Computed values

Formula	Space group	System	Method	Remark	Result	experimental value
RhNiCaSi2	I-4m2, tetragonal	-	r²SCAN	-	nearest neighbours (Ni–Si) 2.35 Å; nearest neighbours (Rh–Si) 2.35 Å; nearest neighbours (Ca–Si) 3.08 Å	-
FeRh(100)/tetragonal YSi2(001) interface	-	-	r2SCAN+rVV10	-	work of separation 4.20 J/m²; shortest distance across 2.25 Å; contact potential -0.36 eV	-
AgCrSc2C	P4/mmm, tetragonal	-	r²SCAN	-	states at the Fermi level per eV per atom of its element (Sc 3d) 0.45; states at the Fermi level per eV per atom of its element (Cr 3d) 0.39; states at the Fermi level per eV per atom of its element (Ag 4d) 0.052; states at the Fermi level per eV per atom of its element (C 2p) 0.082	-
C2N2Se	Cmce, orthorhombic	Sb_Se center	the study of a defect (r2SCAN+rVV10, along one configuration coordinate)	-	width of the defect's emission band at half its height, at 300 K 0.32 eV; defect's Huang-Rhys factor 4.0	-
perovskite-type Rh3SmB	-	-	r²SCAN	metallic, and in good metals electrons carry most of the heat	bulk over shear modulus 2.16; longitudinal sound speed 5.40 km/s; transverse sound speed 2.89 km/s; mean sound speed 3.23 km/s; Debye temperature 391 K; minimum lattice thermal conductivity 1.0 W/(m K)	-
VTl3S4	I-43m, cubic	-	r2SCAN-L	-	lattice constant a 7.620 Å	a = 7.497 Å (cubic)
Pd7Rh2	Fmmm, orthorhombic	-	HISS	doubtful	volume 14.9 Å³ per atom	-
Nb2C	P-3m1, trigonal	electrons in the conduction band	r2SCAN + SOC	The undoped crystal's own electrons and holes change the coefficient by 10 μV/K or more up to 10²¹ per cm³ at 300 K, up to 10²¹ at 600 K and up to 10²¹ at 900 K, and the second set's often at heavier doping and lower temperature too. Those values hang on the overlap, and on giving electrons and holes the same relaxation time. r2SCAN can close a real gap. HSE06 gives these bands no gap	highest power factor over relaxation time (300 K) 13 ×10¹⁰ W/(m K² s); highest power factor over relaxation time (600 K) 38 ×10¹⁰ W/(m K² s); highest power factor over relaxation time (900 K) 54 ×10¹⁰ W/(m K² s)	-
L10 PdMn	-	-	r²SCAN	-	net magnetic moment 0.00 μB per atom	-
Mg2Ba2As2O	C2/m, monoclinic	at a temperature of 300 K	r²SCAN	-	frequency below which heat is carried (50%) 42 cm-1; frequency below which heat is carried (90%) 136 cm-1	-
Ga2Sr6N	Fm-3m, cubic	-	r²SCAN	-	site moments (Sr) 0.04 μB; site moments (Ga) 0.37 μB	-
Al3BN3P	P3m1	-	GGA-PBEsol	without LO-TO splitting	highest zone-center phonon frequency 909 cm⁻¹	-
PbNb6Te	Cmcm, orthorhombic	-	r²SCAN	-	density 8.39 g/cm³; energy above competing phases 72 meV/atom; cohesive energy 5.52 eV/atom; states at Fermi level 0.71 per eV per atom	-
In3TeCl7	Cm, monoclinic	-	r2SCAN+rVV10	-	mean Bader basin volume (In) 15.0 Å³; mean Bader basin volume (Te) 39.7 Å³; mean Bader basin volume (Cl) 31.6 Å³	-
F-43m InAs(110) on P4/nmm ThOTe(001)	-	-	r2SCAN+rVV10	-	work of separation 0.345 J/m²; shortest distance across 3.05 Å; interface dipole 0.0819 eV	-
TiBa4Sb4	P4_2/nmc, tetragonal	-	r2SCAN+rVV10 and r2SCAN	-	strongest infrared line 95 cm-1; strongest infrared line's intensity 506 km/mol; total infrared intensity 1992 km/mol; highest polar longitudinal frequency 269 cm-1	-
PtNi3	P4/mmm, tetragonal	-	r2SCAN + SOC	-	orbital moments (spins along a, Pt) 0.091 μB	-
CaSb2F8	P1, triclinic	-	r2SCAN+rVV10	-	density 4.64 g/cm³; cohesive energy 4.31 eV/atom	-
Sn3Sr2Ge	Imm2, orthorhombic	-	r²SCAN	-	mean Bader charge (Sr) 1.40 e; mean Bader charge (Sn) -0.65 e; mean Bader charge (Ge) -0.84 e	-
chalcopyrite GaAgSe2	-	uniaxial strain ε = +0.8% along [110]	r²SCAN	-	energy relative to the unstrained cell 0.260 meV/atom; uniaxial stress, positive in tension 0.420 GPa	-
W5Si3(100)/MgSiN2(100) interface, coincidence cell 2	-	-	r2SCAN+rVV10	-	shortest distance across 1.85 Å; interface dipole 0.613 eV	-
NpCa2K3Se6	C2/m, monoclinic	-	HSE06	-	calculated band gap 1.38 eV	-
Cd3P2O8	P2_1/c, monoclinic	-	r²SCAN	-	distance to the next valence band 0.19 eV	-
Al8Ni2Rh4PtIr	Imm2, orthorhombic	-	BEEF-vdW	-	density of states within about 0.4 eV of the Fermi level 0.457 states/eV per atom	-
TiHfN2	P-3m1, trigonal	-	GGA-PBEsol	-	density of states within about 0.4 eV of the Fermi level 0.350 states/eV per atom	-
MgB7(010)/AgBr(100) interface	-	-	r2SCAN+rVV10	-	work of separation 1.65 J/m²; shortest distance across 2.09 Å; interface dipole -1.04 eV	-
MoSr3O6	P2_1/c, monoclinic	+1% equibiaxial strain in (100)	r²SCAN	doubtful	hole mass (harmonic mean over directions) 4.099 m_e	-
CrBe11Se12	Fdd2, orthorhombic	-	r2SCANh	the magnetic order is undecided	largest atomic moment 3.64 μB; magnetisation 0.10 T; lead of parallel spins over the best other order 0.0 meV per magnetic atom	-
MoV2Se6	C2/m, monoclinic	-	OFR2	doubtful	density of states within about 0.2 eV of the Fermi level 0.349 states/eV per atom	-
VHf5C2N4	P3m1, trigonal	Vac_C^0 center (next to 3 Hf and 3 V), 48-atom cell, μ_i = μ_i(pure element)	r2SCAN+rVV10	doubtful: the cells may be in different spin or electronic states, so their differences needn't come from the stated change	formation energy 1.13 eV	-
YbRh(CO3)2	P-1	-	r²SCAN	-	net magnetic moment 0.10 μB per atom	-
MoMg2Na3O6	C2/m, monoclinic	-	r2SCAN+U shifted to the HSE06 gap	-	calculated onset above band gap 0.04 eV; onset of direct absorption at 10 per μm 3.95 eV; direct absorption at 589 nm 7.0 per μm; efficiency of an ideal solar cell 0.5 μm thick by direct absorption 12.9 %	-